First-principles data

Crystal & Functional & Remark & Minimum thermal conductivity κ_min at 300 K from the Cahill model [W/m·K] & High-temperature limit of the Cahill-Pohl minimum thermal conductivity [W/m·K] & Longitudinal wave velocity [km s⁻¹] & Shear wave speed [km s⁻¹] \\
\hline
amorphous AlPBSiOx (Al:P:B:Si = 61:17:14:8) & r2SCAN+rVV10 & a learned potential made the glass & 1.3 & 1.7 & 7.14 & 4.05 \\
amorphous SnZnGaZrOx (Sn:Zn:Ga:Zr = 45:21:20:14) & r2SCAN+rVV10 & a learned potential made the glass & 1.0 & 1.2 & 5.55 & 2.86 \\
amorphous Zn-Ga-In-O (cation ratio Zn:Ga:In = 38:37:25) & r2SCAN+rVV10 & a learned potential made the glass & 0.91 & 1.0 & 4.96 & 2.48 \\
amorphous As–Te–Se (30 at.% As, 56 at.% Te and 14 at.% Se) & r2SCAN+rVV10 & a learned potential made the glass; its conductivities tend to be high & 0.24 & 0.24 & 2.17 & 1.15 \\
amorphous SiPZrOx (Si:P:Zr = 67:20:13) & r2SCAN+rVV10 & a learned potential made the glass & 1.0 & 1.1 & 5.51 & 3.21 \\
amorphous La-Hf-Al-O-N (cation ratio La:Hf:Al = 54:24:22, N/(N+O) = 0.48) & r2SCAN+rVV10 & a learned potential made the glass & 0.75 & 0.82 & 4.52 & 2.32 \\
amorphous AlMgGeSiOx (Al:Mg:Ge:Si = 61:17:14:8) & r2SCAN+rVV10 & a learned potential made the glass & 1.3 & 1.6 & 7.13 & 3.87 \\
amorphous HfLaOx (Hf:La = 51:49) & r2SCAN+rVV10 & a learned potential made the glass & 0.77 & 0.84 & 4.48 & 2.26 \\
amorphous Sb59Te23Se18 & r2SCAN+rVV10 & a learned potential made the glass; its conductivities tend to be high & 0.26 & 0.27 & 2.36 & 1.29 \\
amorphous Ge–Te–Se (5 at.% Ge, 76 at.% Te and 19 at.% Se) & r2SCAN+rVV10 & a learned potential made the glass; its conductivities tend to be high & 0.23 & 0.23 & 2.14 & 1.15 \\
amorphous silicon strontium oxide (Sr/(Si+Sr) = 0.07) & r2SCAN+rVV10 & a learned potential made the glass; the cells have voids & 0.99 & 1.1 & 5.68 & 3.35 \\
amorphous Hf-Ba-Si-Zr-O-N (cation ratio Hf:Ba:Si:Zr = 50:24:18:8, N/(N+O) = 0.22) & r2SCAN+rVV10 & a learned potential made the glass & 0.76 & 0.82 & 4.36 & 2.29 \\